Simulation summary

formula & space group & system & theory & remark & result \\
\hline
Zr₂ZnGa₃ & R-3m, rhombohedral & neutral O interstitial (Oᵢ), 24-atom supercell, elemental reference states & GGA-PBEsol & - & E_form -1.71 eV \\
LaRhO₃ & Pnma, orthorhombic & Cl substituting for O (Cl_O), Wyckoff position 8d at (0.2, 0.55, 0.7) & DD-RSH-CAM & further charges may be stable & (+/0) charge transition level above the VBM 2.00 eV; (+/0) charge transition level below the CBM 0.61 eV \\
Ba₂Rh₂Ge & C2/c, monoclinic & - & r²SCAN & - & electric field gradient V_zz at Ba -13.2 ×10²¹ V/m²; barium electric field gradient (EFG) asymmetry parameter 0.69; magnitude of the Ba quadrupole coupling constant 75.2 MHz; highest nuclear quadrupole resonance frequency of barium 40.4 MHz; electric field gradient V_zz at Rh 6.58 ×10²¹ V/m²; rhodium electric field gradient (EFG) asymmetry parameter 0.90 \\
amorphous Si73Al15Na12 oxide & - & - & r²SCAN+rVV10 & a learned potential made the glass; the cells have voids & density d 2.24 g/cc \\
Ba₁₀N₅Cl₄F & R-3m, rhombohedral & - & r²SCAN with spin–orbit coupling & - & spin splitting ΔE_VB 0.00 meV; valence-band spin-splitting coefficient α 0.00 eV Å; SOC-induced conduction-band spin splitting 0.00 meV; linear spin-splitting coefficient of the conduction band 0.00 eV Å \\
ScHfV₂O₆ & P1, triclinic & - & r²SCAN+U & - & Curie–Weiss θ 12 K \\
K3BS3 & P21/c & - & r²SCAN+rVV10 & - & S rms displacement from equilibrium along a, ⟨u_a²⟩^(1/2), at 298 K 0.152 angstrom; rms displacement of S along the b axis at 298 K 0.148 angstrom; S c-axis RMS displacement at 298 K 0.139 angstrom \\
YAl₂CNO & R-3m, rhombohedral & - & MACE-MPA-0 (machine-learned potential) & - & G_H 104.1 GPa; E_VRH 253.4 GPa; c11 293.8 GPa; c12 99.12 GPa; c13 72.23 GPa; c33 272.3 GPa \\